* ZnMgAsI (P3̄m1), temperature: 900, bands: hse06, carriers: holes, doping: 19: strained cells' levels (r2SCAN, without spin-orbit coupling) valence-band deformation potential 1.9 eV